First-principles data

Within r2SCAN+SOC, chalcopyrite CuInTe2 is found to have a cell volume (16 atoms) of 485.5 Å³ and a volume per atom of 30.34 Å³.
Within optB88-vdW, Ta2NbSe2Te4 [Cm] is found to have a cell volume V of 474.1 Å³, a number of formula units Z of 2 and a volume per atom of 26.34 Å³.
PtIn2 [Fm-3m] was studied in PET-OMAD-S (machine-learned potential), where its volume of the unit cell (12 atoms) equals 259.0 Å³.
YBiTe [P4/nmm] was studied in PBEsol, where its cell volume V (6 atoms) equals 172.7 Å³.
Within r2SCANh, ScTeCl [Pmmn] is found to have a volume of the unit cell of 179.6 Å³ and a number of atoms in the cell of 6.
Be2Y2MnO7 [P-421m] was studied in PBE+U, where its unit-cell volume (24 atoms) equals 267.4 Å³ and its volume per atom equals 11.14 Å³.
Within r2SCAN, Ni2Pd3Cu [C2/m] is found to have a unit cell volume (12 atoms) of 157.4 Å³.
Within rev-vdW-DF2, ZrPtSe2Te2 [Cm] is found to have a unit-cell volume (Z = 2) of 306.3 Å³.